First-principles data

According to r2SCAN+rVV10, LiAlSiS4 (P-42c) has a unit-cell volume of 359.2 Å³ and a number of atoms in the cell of 14.